DFT results

compound, space group, method, result
CNi2Rh4Sc2, I4/mmm, DFT-r2SCAN, unscreened Drude plasma frequency ħω_p 3.92 eV; minimum Drude plasma frequency over polarization directions 3.36 eV; lowest plasmon frequency 13.03 eV; percentage of solar radiation absorbed by an opaque slab 44 %; VLT (10 nm film) 19 %; width of the hyperbolic region 0.00 eV
GaSn2Zn, R3m, DFT-r2SCAN, unscreened Drude plasma frequency ħω_p 6.82 eV; minimum Drude plasma frequency over polarization directions 6.49 eV; lowest plasmon frequency 13.05 eV; quasi-static Q_LSPR (−ε1/ε2) at 633 nm 1.2; percentage of solar radiation absorbed by an opaque slab 22 %; VLT (10 nm film) 18 %
ZrTa5Nb6, Immm, DFT-r2SCAN, unscreened Drude plasma frequency ħω_p 6.76 eV; minimum Drude plasma frequency over polarization directions 6.04 eV; lowest plasmon frequency 13.60 eV; quasi-static Q_LSPR (−ε1/ε2) at 633 nm 0.52; percentage of solar radiation absorbed by an opaque slab 31 %; VLT (10 nm film) 36 %
CaNb2Rh3, P4/mmm, DFT-r2SCAN, unscreened Drude plasma frequency ħω_p 3.57 eV; minimum Drude plasma frequency over polarization directions 1.94 eV; lowest plasmon frequency 10.94 eV; percentage of solar radiation absorbed by an opaque slab 42 %; VLT (10 nm film) 26 %; width of the hyperbolic region 0.00 eV
MgPt2Al, Fm-3m, DFT-r2SCAN, unscreened Drude plasma frequency ħω_p 8.08 eV; lowest plasmon frequency 18.66 eV; quasi-static Q_LSPR (−ε1/ε2) at 633 nm 0.84; percentage of solar radiation absorbed by an opaque slab 27 %; VLT (10 nm film) 41 %; mean imaginary part of the interband dielectric function from 800 to 2500 nm 8.3
CaCu2Zr, P4/mmm, DFT-r2SCAN, unscreened Drude plasma frequency ħω_p 3.88 eV; minimum Drude plasma frequency over polarization directions 2.09 eV; lowest plasmon frequency 12.41 eV; quasi-static Q_LSPR (−ε1/ε2) at 633 nm 0.09; percentage of solar radiation absorbed by an opaque slab 45 %; VLT (10 nm film) 37 %
Au5Rb, P6/mmm, DFT-r2SCAN, unscreened Drude plasma frequency ħω_p 5.14 eV; minimum Drude plasma frequency over polarization directions 4.53 eV; percentage of solar radiation absorbed by an opaque slab 42 %; VLT (10 nm film) 36 %; width of the hyperbolic region 0.30 eV; mean imaginary part of the interband dielectric function from 800 to 2500 nm 16
Ru2VW, P4/mmm, DFT-r2SCAN, unscreened Drude plasma frequency ħω_p 5.15 eV; minimum Drude plasma frequency over polarization directions 3.59 eV; percentage of solar radiation absorbed by an opaque slab 35 %; VLT (10 nm film) 10 %; width of the hyperbolic region 0.00 eV; mean imaginary part of the interband dielectric function from 800 to 2500 nm 48
LaCoGaN, P4/nmm, DFT-r2SCAN, unscreened Drude plasma frequency ħω_p 2.91 eV; minimum Drude plasma frequency over polarization directions 1.94 eV; lowest plasmon frequency 13.10 eV; quasi-static Q_LSPR (−ε1/ε2) at 633 nm 0.04; percentage of solar radiation absorbed by an opaque slab 50 %; VLT (10 nm film) 37 %
Ba2Pt4CuAs3, P-4m2, DFT-r2SCAN, unscreened Drude plasma frequency ħω_p 3.96 eV; minimum Drude plasma frequency over polarization directions 3.11 eV; lowest plasmon frequency 12.68 eV; percentage of solar radiation absorbed by an opaque slab 50 %; VLT (10 nm film) 33 %; width of the hyperbolic region 0.00 eV
YPdIn6, P4/mmm, DFT-r2SCAN, unscreened Drude plasma frequency ħω_p 4.55 eV; minimum Drude plasma frequency over polarization directions 4.15 eV; lowest plasmon frequency 11.92 eV; quasi-static Q_LSPR (−ε1/ε2) at 633 nm 0.22; percentage of solar radiation absorbed by an opaque slab 32 %; VLT (10 nm film) 13 %
La2Pd4AgGa3, P-4m2, DFT-r2SCAN, unscreened Drude plasma frequency ħω_p 4.52 eV; minimum Drude plasma frequency over polarization directions 3.59 eV; lowest plasmon frequency 10.76 eV; quasi-static Q_LSPR (−ε1/ε2) at 633 nm 0.59; percentage of solar radiation absorbed by an opaque slab 36 %; VLT (10 nm film) 37 %